MoW2GeSi5 in Cm was studied in PBE, where its volume of the unit cell equals 250.7 Å³ and its number of formula units Z equals 2. Within r2SCAN, CaVGe₃ in P6₃/mmc is found to have a volume of the unit cell of 186.6 Å³ and a number of atoms in the cell of 10. calcite CaCO3 in R-3c was studied in r2SCAN0, where its volume of the unit cell (hexagonal axes) equals 364.2 Å³, its number of formula units Z equals 6 and its volume per atom equals 12.14 Å³. Within PET-OMat-S (machine-learned potential), Pb2Zn2Se3Te in P3m1 is found to have a volume of the unit cell of 255.7 Å³ and a number of atoms in the cell of 8. Ti6TaAlC4 in P-6m2 was studied in SOGGA, where its volume of the unit cell equals 149.5 Å³ and its number of formula units Z equals 1. Ba₅Y₂Al₂ZrO₁₃ in P6₃/mmc was studied in r2SCAN, where its volume of the unit cell (Z = 2) equals 774.6 Å³ and its volume per atom equals 16.84 Å³. Within r2SCAN, LaMn₂Si₂ in I4/mmm is found to have a volume of the unit cell (10 atoms) of 184.9 Å³. Within PET-OMAD-S (machine-learned potential), B2 MgTl is found to have a volume of the unit cell (2 atoms) of 47.06 Å³ and a volume per atom of 23.53 Å³.